Calculated properties

formula & symmetry & theory & remark & result \\
\hline
TiNbN3 & Cmcm & DFT-r2SCAN & - & net moment per formula unit 0.00 μB \\
TaV2C & P4/nmm & DFT-r2SCAN & - & total magnetic moment 0.00 μB/formula unit \\
MnRuRhGe & F-43m & DFT-PBEsol & other calculations of this phase find no net moment & net magnetic moment per f.u. 4.03 μ_B \\
tetragonal Sc4MgP4S & I4/mmm & DFT-r2SCAN & - & magnetic moment 0.00 μB per formula unit \\